Computed values

With r²SCAN+rVV10, we obtain for CrGeTe3 in R-3, rhombohedral a volume of the unit cell (hexagonal axes, 30 atoms) of 850.2 Å³.

With PET-OMAD-S+D3(BJ) (machine-learned potential), we obtain for 3C-AlN a unit cell volume of 82.49 Å³ and a number of atoms in the cell of 8.

With GGA-PBE, we obtain for BaNbSbO6 in P312 a cell volume V of 146.0 Å³, a number of atoms in the cell of 9 and a volume per atom of 16.22 Å³.

Calculations on Hf17Ge18 in Cmcm with r²SCAN yield a volume of the conventional unit cell of 2534 Å³ and a number of atoms in the cell of 140.